Simulation summary

With r2SCAN, we obtain for Ag3PuCl2F6 (space group P-1) a total magnetic moment per atom of 0.00 μB/atom.
With HSE06, we obtain for FrKH4 (space group P1) a calculated energy band gap of 3.78 eV.
Calculations on holes in orthorhombic PdSe2 with r2SCAN+SOC (remark: The undoped crystal's own electrons and holes change the coefficient by 10 μV/K or more up to 10²⁰ per cm³ at 300 K, up to 10²⁰ at 600 K and up to 10²⁰ at 900 K, and the second set's often at heavier doping and lower temperature too. Those values, of which some even have their sign reversed, hang on the overlap, and on giving electrons and holes the same relaxation time. r2SCAN can close a real gap. HSE06 gives these bands a gap of 0.57 eV) yield a Seebeck coefficient at 600 K and a carrier concentration of 1e+18 cm⁻³ of -36 μV/K, a Seebeck coefficient at 600 K and a carrier concentration of 1e+19 cm⁻³ of -27 μV/K, a Seebeck coefficient at 600 K and a carrier concentration of 1e+20 cm⁻³ of 59 μV/K and a Seebeck coefficient at 600 K and a carrier concentration of 1e+21 cm⁻³ of 47 μV/K.
With r2SCAN+U, we obtain for Ra2YCu2CoO7 (space group Pmmm) an n-type DOS effective mass of 2.1 m_e, a 300 K effective density of conduction-band states N_C of 7.4e+19 cm⁻³, an E(next same-spin CB) − E(lowest CB) of 0.01 eV, an effective mass (holes) of 0.59 m_e, a valence band DOS mass of 2.9 m_e and a valence-band effective DOS at 300 K of 1.2e+20 cm⁻³.
With r2SCAN+rVV10, we obtain for a-Hf0.45Al0.26Zr0.22Ti0.07O1.87 (remark: a learned potential made the glass) an average Al Born effective charge Z* of 3.07 e, an average Hf Born effective charge Z* of 4.98 e, an average O Born effective charge Z* of -2.38 e, an average Ti Born effective charge Z* of 4.62 e and an average Zr Born effective charge Z* of 4.98 e.
Calculations on Nb3V3Sb2 (space group R32) with r2SCAN yield a number of electrons in occupied 5p states per Sb atom of 3.5 and a barycentre of the filled part of the Sb 5p band referenced to the Fermi energy of -4.31 eV.
Calculations on ordered Cs0.5K0.5MgSb0.75As0.25 (space group I4mm) with HSE06 yield a ρ of 3.617 g/cm3, a mean nearest-neighbor separation of 3.106 Å, a lattice parameter a of 6.805 Å, a cell length c of 17.48 Å, an average distance d_avg from Sb to the 4 nearest atoms of 2.920 Å and an average distance d_avg from As to the 4 nearest atoms of 2.757 Å.
With r2SCAN+rVV10, we obtain for AuSnSe (space group Pnma) a CIE 1976 lightness of 76, an a* coordinate in CIELAB color space of 4, a CIELAB yellow-blue coordinate b* of 0.00 and a chroma C* of 4.
Calculations on A15 V3Au (space group Pm-3n) with r2SCAN yield a ratio of absorption cross-section to particle volume for a small sphere suspended in water at wavelengths of 400 to 700 nm of 12 μm²/μm³ and a ratio of absorption cross-section to particle volume for a small sphere suspended in water at wavelengths of 700 to 1350 nm of 3.3 μm²/μm³.
With r2SCAN, we obtain for the V2Fe(10-10) surface (space group P-3m1) (14.0 Å slab) a work function of 4.02 eV.
With HSE06, we obtain for the NiAs-type NbS(10-10) surface (16.9 Å slab) a mean density of states in a window of roughly ±0.2 eV centred on E_F of 0.464 states/eV per atom.
With r2SCAN, we obtain for Ca2IrC2 (space group P-3m1) a DOS at the Fermi level of 0.43 per eV per atom.
With r2SCAN, we obtain for ordered Hf0.75Zr0.25O2 (space group P1) (remark: signs depend on the cell's orientation) a bare electronic contribution to r32 of -0.84 pm/V, a bare electronic contribution to r22 of 1.35 pm/V, a bare electronic contribution to r12 of -0.45 pm/V, a bare electronic contribution to r43 of -0.84 pm/V, a bare electronic contribution to r61 of -0.47 pm/V and a bare electronic contribution to r33 of -0.03 pm/V.
Calculations on Ca6MgIn (space group I4/mmm) with r2SCAN yield a ratio of absorption cross-section to particle volume for a small sphere suspended in water at wavelengths of 400 to 700 nm of 49 μm²/μm³ and a ratio of absorption cross-section to particle volume for a small sphere suspended in water at wavelengths of 700 to 1350 nm of 5.1 μm²/μm³.
With r2SCAN+U, we obtain for Fr2V3O8 (space group P4bm) a total magnetic moment per atom of 0.08 μB/atom.
Calculations on Au2Mg (space group P63/mmc) with r2SCAN yield a ρ of 13.32 g/cm3, a mean nearest-neighbor separation of 2.719 Å, a lattice parameter a of 4.606 Å, a cell length c of 5.678 Å and a ⟨d_NN⟩ (Mg site, 11-fold coordination) of 2.886 Å.
With r2SCAN, we obtain for α-NaAlO2 (space group R-3m) a Pugh's ratio B/G of 1.40, a longitudinal elastic wave velocity (v_l) of 9.00 km/s, a speed of sound (transverse waves) of 5.44 km/s, an average elastic wave velocity v_m of 6.01 km/s, a Debye temperature (Θ_D) of 849 K and an amorphous limit of the lattice thermal conductivity of 2.5 W/(m·K).
With r2SCAN with HSE06 band edges, we obtain for As vacancy in LaAsO4 (space group I41/a) (remark: further charges may be stable) a zero-phonon line energy E_ZPL for capture of an electron by the defect with charge 0 of 3.28 eV and a classical CC-diagram barrier to nonradiative electron trapping by a defect of charge 0 of 0.00 eV.
Calculations on ordered In0.125Ga0.375Al0.5As (space group C2) (under 4.5 GPa) with PBEsol yield a hole effective mass m_h* harmonically averaged over directions of 0.183 m_e.
Calculations on Al_Si at the Er3Si5(0001)/Si(111) interface (1.3 × 10¹⁴ atoms per square centimeter) with r2SCAN (remark: an idealized interface; this method failed its lab check) yield an n-type Schottky barrier Φ_Bn of 0.33 eV and a valence-band Schottky barrier of 0.45 eV.
With r2SCAN+rVV10, we obtain for IrBi2 (space group P21/c) a number of electrons in occupied 5d states per Ir atom of 8.2, a barycentre of the filled part of the Ir 5d band referenced to the Fermi energy of -2.79 eV, a number of electrons in occupied 6s states per Bi atom of 1.8, a barycentre of the filled part of the Bi 6s band referenced to the Fermi energy of -11.24 eV, a number of electrons in occupied 6p states per Bi atom of 3.1 and a barycentre of the filled part of the Bi 6p band referenced to the Fermi energy of -3.29 eV.
Calculations on Ca8Mn5Ti3O23 (space group Pmm2) with r2SCAN+U yield a total magnetic moment per atom of 0.44 μB/atom.
With HSE06, we obtain for a S interstitial in ordered CdSe0.2S0.8 (space group R3m) a charge-state transition level (+1/+2) referenced to the VBM of 0.05 eV, a charge-state transition level (+1/+2) under the CBM of 1.67 eV, a charge-state transition level (0/+1) referenced to the VBM of 0.28 eV and a charge-state transition level (0/+1) under the CBM of 1.43 eV.
Calculations on NbMn2 (space group Fd-3m) with r2SCAN yield an average Bader volume of Nb of 16.4 Å³ and an average Bader volume of Mn of 13.8 Å³.